DFT results

Zn8TeSe7 in F-43m, Zn interstitial migration, ion charge: 2, path: the easiest by r²SCAN on a learned potential's paths => migration energy barrier 0.53 eV
ZnBa2SbN in P21/m by HSE06 hybrid DFT => calculated electronic band gap 1.0 eV
Sb3AsSe6 in P21/m, (10-1) face, outermost layer Se, subsurface Sb, Se and Sb, from the bulk band edges by r²SCAN+rVV10 => VBM depth below vacuum 5.1 eV
CaBaAsCl in R3m by r²SCAN+rVV10 => effective mass of electrons 0.49 mₑ
diamond cubic Si in Fd-3m, interstitial H by HSE06 hybrid DFT => metastable E(1+/0) - E_VBM 0.95 eV, metastable E_CBM - E(1+/0) 0.20 eV, metastable E(0/1−) - E_VBM 0.64 eV, metastable E_CBM - E(0/1−) 0.50 eV
Cd2P6O17 in P21/c, interstitial H atom (H_i), under the most favorable growth conditions for the defect by r²SCAN with HSE06 band edges (remark: By its imaginary polar vibration the perfect crystal would distort at 0 K, and these numbers are for the undistorted form) => E_f(q = +1, EF = E_VBM) -2.19 eV, E_f(q = -1, EF = E_VBM) 5.76 eV
TiSc2Li2S6 in C2/m by r²SCAN shifted to the HSE06 gap => calculated E_onset − Eg 0.52 eV, photon energy hν at the 10 per micron onset of direct absorption 2.36 eV, optical absorption coefficient for vertical transitions at a wavelength of 589 nm 0.00 per μm, photovoltaic efficiency limit of a 0.5 μm film from direct optical transitions 12.8 %
In3Mg2Sr3 in Cmcm by r2SCAN meta-GGA => wavelength of the dip in reflectivity 450 nm, R_min at the reflectivity dip 46 %
HfGeO4 in I41/amd by DFT-LDA => ε∞ (isotropic average) 4.267, static refractive index n(0) averaged over directions 2.066, birefringence (ne − no) 0.107
GeNb2O5 in P-1 by r2SCAN meta-GGA => average volume per atom 15 Å³/atom
hexagonal Mo5Si3 by r2SCAN meta-GGA => electric field gradient (EFG) Vzz at silicon nuclei 3.65 ×10²¹ V/m², quadrupole asymmetry parameter for silicon 0.57
Ti3Y4GeO14 in R-3m, Nb incorporated on the Ti sublattice (Nb_Ti) by r²SCAN with HSE06 band edges => unpaired electron count at charge +1 0.00, unpaired electron count at charge 0 1, unpaired electron count at charge -1 0.00